First-principles data

TiVN (space group P3m1) by WC => unit cell volume 33.39 Å³, number of formula units Z 1
trigonal Cd₅MgSe₄Te₂ (space group P3m1) by SOGGA => unit cell volume 354.1 Å³, number of formula units Z 1
monoclinic Mn-Fe-Ni compound MnFeNi₂ (space group C2/m) by PBE (remark: not the ground state) => unit cell volume 90.06 Å³, number of formula units Z 2, volume per atom 11.26 Å³
orthorhombic SmCrB₄ (samarium chromium boride) (space group Pbam) by r²SCAN => unit cell volume 245.8 Å³, number of formula units Z 4
Ag by PBE => unit cell volume 71.13 Å³, number of atoms in the cell 4
orthorhombic NaLiGe₂ (sodium lithium germanide) (space group Imm2) by PBEsol => unit cell volume 205.6 Å³, number of atoms in the cell 8
monoclinic CaThNb₂O₈ (calcium thorium niobium oxide) (space group C2) by r²SCAN => unit cell volume (Z = 2) 313.0 Å³
orthorhombic PbMg₃S₂Se₂ (space group Cmmm) by PBEsol => unit cell volume 338.3 Å³, number of formula units Z 2, volume per atom 21.15 Å³
trigonal Zr₂WN₃ (zirconium tungsten nitride) (space group P3̄m1) by LDA => unit cell volume (Z = 1) 65.63 Å³, volume per atom 10.94 Å³
tetragonal MgPd₁₄Sb (magnesium palladium antimonide) (space group P4/mmm) by r²SCAN => unit cell volume 244.0 Å³, number of atoms in the cell 16
tetragonal Ta-Mo-In compound Ta₇Mo₂In (space group P4/nmm) by r²SCAN+rVV10 => unit cell volume (Z = 2) 357.4 Å³
rhombohedral CaBe₄CN₂ (space group R3̄m) by r²SCAN => unit cell volume (hexagonal axes) 196.8 Å³, number of formula units Z 3, volume per atom 8.200 Å³
tetragonal V-W-Ru compound V₅WRu₄ (space group P4/mmm) by r²SCAN+SOC => unit cell volume 135.5 Å³, number of formula units Z 1, volume per atom 13.55 Å³
hexagonal BaSi₄O₉ (space group P6̄c2) by r²SCAN => unit cell volume (28 atoms) 344.1 Å³
tetragonal Ce₁₆Cu₂Zr₃O₄₀ (cerium copper zirconium oxide) (space group I4/m) by r²SCAN => unit cell volume 1570 Å³, number of formula units Z 2
tetragonal Rb₂HgO₂ (rubidium mercury oxide) (space group I4/mmm) by PBE => unit cell volume 258.2 Å³, number of formula units Z 2